monoclinic NaAuBaTeSe in No. 3 by DFT-PBEsol -> volume of the unit cell 317.3 Å³, number of formula units Z 2, volume per atom 31.73 Å³
tetragonal KCaAs in No. 129 by DFT-r2SCAN -> volume of the unit cell 199.7 Å³, number of formula units Z 2
cubic AgTe<sub>3</sub> in No. 229 by r2SCAN+rVV10 -> volume of the unit cell (Z = 2) 224.2 Å³
InAl5As4P2 in P3m1 by PET-OMAD-S (machine-learned potential) -> volume of the unit cell 274.5 Å³, number of atoms in the cell 12, volume per atom 22.88 Å³
RaAuSeF in P4/nmm by DFT (LDA) -> volume of the unit cell (Z = 2) 173.7 Å³
ellisite (Tl<sub>3</sub>AsS<sub>3</sub>) by DFT-PBE -> volume of the unit cell (hexagonal axes, 21 atoms) 613.1 Å³
orthorhombic Cu<sub>3</sub>SbSe<sub>3</sub> in No. 62 by RPBE -> volume of the unit cell (Z = 4) 625.5 Å³, volume per atom 22.34 Å³
monoclinic SnGe<sub>4</sub> in No. 12 by HSEsol -> volume of the unit cell (20 atoms) 489.9 Å³
triclinic Cs<sub>2</sub>NiPt<sub>3</sub>Ge<sub>4</sub> in No. 1 by DFT-r2SCAN -> volume of the unit cell 255.7 Å³, number of atoms in the cell 10
tetragonal K<sub>2</sub>ZnH<sub>4</sub> in No. 139 by DFT (LDA) -> volume of the unit cell 183.3 Å³, number of formula units Z 2
rhombohedral Pb<sub>3</sub>CdSnTe<sub>5</sub> in No. 160 by rev-vdW-DF2 -> volume of the unit cell (hexagonal axes, Z = 3) 1018 Å³
trigonal SrCaN in No. 164 by DFT-r2SCAN -> volume of the unit cell (6 atoms) 160.7 Å³
ScGe2 in Cmcm by HISS -> volume of the unit cell 217.7 Å³, number of formula units Z 4
Mn2ZnC in P63/mmc by DFT-r2SCAN -> volume of the unit cell (8 atoms) 91.44 Å³
Ti2Ni2In in P4/mbm by DFT-PBEsol -> volume of the unit cell (Z = 2) 144.6 Å³
hexagonal Ta<sub>2</sub>NbN<sub>3</sub> in No. 194 by r2SCAN+SOC -> volume of the unit cell 129.3 Å³, number of formula units Z 2